First-principles data

| Formula | Symmetry | Theory | Result |
|---|---|---|---|
| Ti2TaWN4 | I4/mmm | PBEsol | volume of the unit cell (16 atoms) 156.4 Å³; volume per atom 9.773 Å³ |
| Ti3MoC4 | I4/mmm | PBE | volume of the unit cell 162.4 Å³; number of formula units Z 2; volume per atom 10.15 Å³ |
| Cu2GeS3 | P31m | PBEsol | volume of the unit cell (12 atoms) 217.6 Å³ |
| HgAsO3 | P-31m | HSE06+D3 | volume of the unit cell 153.4 Å³; number of atoms in the cell 10 |
| LiBa4OsO4(BO3)2 | I-42m | r2SCAN | volume of the unit cell 505.8 Å³; number of formula units Z 2 |
| HfZr3N | Pmn21 | r2SCAN | volume of the unit cell 192.0 Å³; number of formula units Z 2 |
| Pb2GeO4 | I4/mmm | LDA | volume of the unit cell (14 atoms) 182.6 Å³ |
| CS14 | R-3m | r2SCAN+D3(BJ) | volume of the unit cell (hexagonal axes, Z = 3) 1151 Å³ |
| KGeAs | P63mc | r2SCAN | volume of the unit cell 163.5 Å³; number of formula units Z 2 |
| 3C-SiC | - | Tersoff (force field) | volume of the unit cell 78.38 Å³; number of formula units Z 4; volume per atom 9.798 Å³ |
| BaCaO2 | R-3m | MACE-MPA-0 (machine-learned potential) | volume of the unit cell (hexagonal axes) 315.8 Å³; number of formula units Z 3 |
| ZrPd2Zn | Pmmn | r2SCAN | volume of the unit cell (Z = 2) 128.7 Å³ |
| BaGe2 | P6/mmm | PBEsol | volume of the unit cell 81.61 Å³; number of atoms in the cell 3 |
| stannite-type Cu2CdSnSe4 | - | PBE+D3(BJ) | volume of the unit cell (Z = 2) 391.9 Å³ |
| Cd2SeTe | R3m | LDA | volume of the unit cell (hexagonal axes, 12 atoms) 365.7 Å³ |
| LaKF4 | P4/mmm | PBEsol | volume of the unit cell (Z = 1) 100.9 Å³; volume per atom 16.81 Å³ |